First-principles data

Formula & Symmetry & Functional & Remark & Result \\
\hline
ordered Cd0.75Zn0.25S0.75Te0.25 & R3m & HISS & - & conventional cell volume (hexagonal axes, 24 atoms) 618.2 Å³ \\
Ir2PtNi & I-4m2 & rMS-RPBEl & - & conventional cell volume (8 atoms) 107.2 Å³ \\
Ca2HfO4 & I4/mmm & vdW-DF3-opt2 & - & conventional cell volume 198.0 Å³; number of atoms in the cell 14; volume per atom 14.14 Å³ \\
B19 MoIr & Pmma & r2SCAN meta-GGA & - & conventional cell volume 58.92 Å³; number of atoms in the cell 4 \\
Ho5V2O12 & C2/m & r2SCAN+rVV10 & - & conventional cell volume 470.1 Å³; number of formula units Z 2 \\
KFeHf2O6 & Pmmm & DFT (PBEsol) & - & conventional cell volume (Z = 1) 139.7 Å³ \\
CI2Se4 & Pna21 & PET-OMat-S+D3(BJ) (machine-learned potential) & doubtful: it relaxed to a cell whose proportions differ from the given one's by over 8% & conventional cell volume (Z = 4) 821.5 Å³ \\
Ba5Hg2C & I4/mmm & r2SCAN meta-GGA & - & conventional cell volume (16 atoms) 625.0 Å³ \\
RbLiCl2 & P4/nmm & PET-OMat-S (machine-learned potential) & - & conventional cell volume 216.6 Å³; number of formula units Z 2; volume per atom 27.07 Å³ \\
HfO2 & Pca21 & DFT (PBE) & - & conventional cell volume 136.8 Å³; number of atoms in the cell 12 \\
TlTaSe3 & P63mc & HSE06 hybrid DFT & - & conventional cell volume 283.0 Å³; number of formula units Z 2; volume per atom 28.30 Å³ \\
CoPt4 & I4/m & DFT (PBEsol) & - & conventional cell volume 142.8 Å³; number of formula units Z 2; volume per atom 14.28 Å³ \\
Ni3Sn4 & C2/m & r2SCAN meta-GGA & - & conventional cell volume (Z = 2) 248.4 Å³ \\
MoF6 & R-3 & rVV10 & - & conventional cell volume (hexagonal axes) 294.5 Å³; number of formula units Z 3 \\
CsHo(SeO4)2 & P-3 & r2SCAN meta-GGA & - & conventional cell volume (12 atoms) 228.7 Å³ \\
Sr3CaSO3 & Amm2 & MS-PBEl & - & conventional cell volume 311.2 Å³; number of formula units Z 2 \\